First-principles data

C14H18CuMo4N10O13 (P-1, No. 2) by r2SCAN+rVV10 -> hull distance 195 meV atom⁻¹, E_coh 4.99 eV/atom, mass density 2.70 g/cm^3
F6HgNiZn (P-31c, No. 163) by r2SCAN+U -> hull distance 22 meV atom⁻¹, mass density 6.21 g/cm^3, heat of formation with spin-orbit effects included -2.150 eV/atom
CsWBr6 (R3m) by r2SCAN+U+rVV10 -> hull distance 40 meV atom⁻¹, mass density 4.52 g/cm^3
OsRuSiTi (F-43m, No. 216) by r2SCAN -> hull distance 0.0 meV atom⁻¹, E_coh 6.78 eV/atom, mass density 11.39 g/cm^3, heat of formation with spin-orbit effects included -0.824 eV/atom
Cs3NdSm2Te6 (C2/m) by r2SCAN+rVV10 (remark: 4f levels left out) -> hull distance 0.0 meV atom⁻¹, mass density 5.51 g/cm^3, heat of formation with spin-orbit effects included -1.669 eV/atom
K3O8PbRh3 (R-3m, No. 166) by r2SCAN -> hull distance 34 meV atom⁻¹, E_coh 4.20 eV/atom, mass density 6.04 g/cm^3, heat of formation with spin-orbit effects included -1.228 eV/atom
BiMg2O6V (Pnma, No. 62) by r2SCAN -> hull distance 4 meV atom⁻¹, E_coh 5.22 eV/atom, mass density 5.09 g/cm^3, heat of formation with spin-orbit effects included -2.439 eV/atom [lab value: BiMg2O6V (Cmcm): density 5.093 g/cm³ (single crystal, calculated from X-ray cell, single-crystal X-ray diffraction)]
Sr5SnTe6 (C2/m) by r2SCAN+rVV10 -> hull distance 24 meV atom⁻¹, E_coh 4.07 eV/atom, mass density 5.04 g/cm^3, heat of formation with spin-orbit effects included -1.714 eV/atom